Calculated properties

LaSc$_{2}$Zn$_{3}$ [P4/mmm] | DFT-r2SCAN (remark: metallic, and in good metals electrons carry most of the heat) | K/μ: 2.08 | longitudinal sound velocity: 4.42 km s⁻¹ | sound velocity v$_{T}$ (shear mode): 2.39 km s⁻¹ | average speed of sound: 2.67 km s⁻¹ | θ$_{D}$: 289 K | minimum lattice thermal conductivity κ$_{min}$: 0.68 W m⁻¹ K⁻¹
CdZnSe$_{2}$ [P3m1] | r2SCAN+rVV10 | K/μ: 3.02 | longitudinal sound velocity: 3.92 km s⁻¹ | sound velocity v$_{T}$ (shear mode): 1.88 km s⁻¹ | average speed of sound: 2.11 km s⁻¹ | θ$_{D}$: 214 K | minimum lattice thermal conductivity κ$_{min}$: 0.50 W m⁻¹ K⁻¹
TaNbS [P4/nmm] | DFT-r2SCAN (remark: metallic, and in good metals electrons carry most of the heat) | K/μ: 1.42 | longitudinal sound velocity: 4.14 km s⁻¹ | sound velocity v$_{T}$ (shear mode): 2.50 km s⁻¹ | average speed of sound: 2.76 km s⁻¹ | θ$_{D}$: 318 K | minimum lattice thermal conductivity κ$_{min}$: 0.76 W m⁻¹ K⁻¹
Hg$_{2}$GeSiP$_{4}$ [I$\bar{4}$] | DFT-r2SCAN | K/μ: 1.86 | longitudinal sound velocity: 4.79 km s⁻¹ | sound velocity v$_{T}$ (shear mode): 2.68 km s⁻¹ | average speed of sound: 2.98 km s⁻¹ | θ$_{D}$: 318 K | minimum lattice thermal conductivity κ$_{min}$: 0.72 W m⁻¹ K⁻¹
LaCoHf$_{2}$N$_{4}$ [Cmcm] | DFT-r2SCAN (remark: metallic, and in good metals electrons carry most of the heat) | K/μ: 1.79 | longitudinal sound velocity: 6.01 km s⁻¹ | sound velocity v$_{T}$ (shear mode): 3.40 km s⁻¹ | average speed of sound: 3.78 km s⁻¹ | θ$_{D}$: 483 K | minimum lattice thermal conductivity κ$_{min}$: 1.3 W m⁻¹ K⁻¹
RhIn$_{5}$ [Pmma] | DFT-r2SCAN (remark: metallic, and in good metals electrons carry most of the heat) | K/μ: 2.84 | longitudinal sound velocity: 3.48 km s⁻¹ | sound velocity v$_{T}$ (shear mode): 1.71 km s⁻¹ | average speed of sound: 1.92 km s⁻¹ | θ$_{D}$: 202 K | minimum lattice thermal conductivity κ$_{min}$: 0.48 W m⁻¹ K⁻¹
In$_{5}$Se [C2/m] | DFT-r2SCAN (remark: metallic, and in good metals electrons carry most of the heat) | K/μ: 2.48 | longitudinal sound velocity: 2.78 km s⁻¹ | sound velocity v$_{T}$ (shear mode): 1.42 km s⁻¹ | average speed of sound: 1.59 km s⁻¹ | θ$_{D}$: 157 K | minimum lattice thermal conductivity κ$_{min}$: 0.34 W m⁻¹ K⁻¹
Cs$_{2}$LiEuBr$_{6}$ [Fm$\bar{3}$m] | r2SCAN+rVV10 | K/μ: 1.99 | longitudinal sound velocity: 2.84 km s⁻¹ | sound velocity v$_{T}$ (shear mode): 1.56 km s⁻¹ | average speed of sound: 1.74 km s⁻¹ | θ$_{D}$: 160 K | minimum lattice thermal conductivity κ$_{min}$: 0.32 W m⁻¹ K⁻¹
NbMn$_{4}$P$_{2}$ [P4$_{2}$/mnm] | DFT-r2SCAN (remark: metallic, and in good metals electrons carry most of the heat) | K/μ: 1.67 | longitudinal sound velocity: 6.21 km s⁻¹ | sound velocity v$_{T}$ (shear mode): 3.59 km s⁻¹ | average speed of sound: 3.98 km s⁻¹ | θ$_{D}$: 512 K | minimum lattice thermal conductivity κ$_{min}$: 1.4 W m⁻¹ K⁻¹
Ba$_{2}$Ni$_{4}$Ga$_{3}$Sn [P$\bar{4}$m2] | DFT-r2SCAN (remark: metallic, and in good metals electrons carry most of the heat) | K/μ: 3.01 | longitudinal sound velocity: 3.51 km s⁻¹ | sound velocity v$_{T}$ (shear mode): 1.69 km s⁻¹ | average speed of sound: 1.89 km s⁻¹ | θ$_{D}$: 208 K | minimum lattice thermal conductivity κ$_{min}$: 0.52 W m⁻¹ K⁻¹
Y4Sb3As [Cmmm] | r2SCAN+rVV10 (remark: metallic, and in good metals electrons carry most of the heat) | K/μ: 1.56 | longitudinal sound velocity: 4.69 km s⁻¹ | sound velocity v$_{T}$ (shear mode): 2.76 km s⁻¹ | average speed of sound: 3.05 km s⁻¹ | θ$_{D}$: 299 K | minimum lattice thermal conductivity κ$_{min}$: 0.61 W m⁻¹ K⁻¹
DyRuGa$_{3}$ [Pm$\bar{3}$m] | DFT-r2SCAN (remark: metallic, and in good metals electrons carry most of the heat) | K/μ: 1.85 | longitudinal sound velocity: 4.82 km s⁻¹ | sound velocity v$_{T}$ (shear mode): 2.70 km s⁻¹ | average speed of sound: 3.01 km s⁻¹ | θ$_{D}$: 346 K | minimum lattice thermal conductivity κ$_{min}$: 0.85 W m⁻¹ K⁻¹
NaNpN$_{2}$ [C2/m] | DFT-r2SCAN | K/μ: 1.70 | longitudinal sound velocity: 4.28 km s⁻¹ | sound velocity v$_{T}$ (shear mode): 2.46 km s⁻¹ | average speed of sound: 2.73 km s⁻¹ | θ$_{D}$: 329 K | minimum lattice thermal conductivity κ$_{min}$: 0.84 W m⁻¹ K⁻¹
NdCu2Ge2 [#139] | DFT-r2SCAN (remark: metallic, and in good metals electrons carry most of the heat) | K/μ: 1.73 | longitudinal sound velocity: 4.89 km s⁻¹ | sound velocity v$_{T}$ (shear mode): 2.79 km s⁻¹ | average speed of sound: 3.10 km s⁻¹ | θ$_{D}$: 356 K | minimum lattice thermal conductivity κ$_{min}$: 0.87 W m⁻¹ K⁻¹
LaGeSi [Imma] | DFT-r2SCAN (remark: metallic, and in good metals electrons carry most of the heat) | K/μ: 3.03 | longitudinal sound velocity: 4.33 km s⁻¹ | sound velocity v$_{T}$ (shear mode): 2.07 km s⁻¹ | average speed of sound: 2.33 km s⁻¹ | θ$_{D}$: 244 K | minimum lattice thermal conductivity κ$_{min}$: 0.58 W m⁻¹ K⁻¹
BaGe$_{2}$P$_{2}$ [P4$_{2}$mc] | DFT-r2SCAN | K/μ: 1.55 | longitudinal sound velocity: 4.68 km s⁻¹ | sound velocity v$_{T}$ (shear mode): 2.76 km s⁻¹ | average speed of sound: 3.05 km s⁻¹ | θ$_{D}$: 311 K | minimum lattice thermal conductivity κ$_{min}$: 0.66 W m⁻¹ K⁻¹